{"formula": "ULi2O3", "sg": "Cmmm", "xc": "r2SCAN+U", "energy offset ΔE to the next same-spin valence band [eV]": 0.19}
{"formula": "BiIn3Zr12", "sg": "Pmmm", "xc": "DFT-r2SCAN", "formation energy from the elements [eV per atom]": -0.3}
{"formula": "GaLa3O6", "sg": "Cmc21", "xc": "r2SCAN+rVV10", "volume per atom [Å^3/atom]": 16}
{"formula": "Nb2Ti3La2Ba4O18", "sg": "R-3m", "xc": "DFT-r2SCAN", "E above hull [meV per atom]": 22, "atomisation energy per atom [eV per atom]": 6.63, "theoretical density [g/cm³]": 6.22}
{"formula": "Ga2MgSe2Te2", "sg": "C2", "case": "+2% biaxial strain in (100), no Poisson relaxation", "xc": "DFT-r2SCAN", "lowest optical phonon frequency at Γ (imaginary shown as negative) [cm⁻¹]": 62.52, "mean electronic dielectric constant ε_∞": 6.618, "n_avg (long-wavelength limit, mean over directions)": 2.572}
{"formula": "In3Ag4Sr2", "sg": "Cmce", "xc": "DFT-r2SCAN", "ε_2 at 3 eV excluding the intraband (Drude) term": 5.1, "ε_2 at 5 eV excluding the intraband (Drude) term": 3.9}
{"formula": "Y2SiAt2", "sg": "R-3m", "xc": "r2SCAN+rVV10 shifted to the HSE06 gap", "calculated energy difference ΔE (absorption onset minus band gap) [eV]": 0.49, "lowest photon energy with direct absorption coefficient α_dir ≥ 10 μm⁻¹ [eV]": 0.99, "limiting efficiency of a 0.5-micrometre-thick solar cell based on the direct absorption spectrum [%]": 9.4}
{"formula": "PbCuF6", "sg": "P-1", "xc": "DFT-r2SCAN", "elastic constant C44 [GPa]": 30.6, "elastic constant C55 [GPa]": 40.7, "elastic constant C66 [GPa]": 23.9, "elastic constant C14 [GPa]": 15.4, "elastic constant C15 [GPa]": 5.8, "elastic constant C16 [GPa]": 4.9}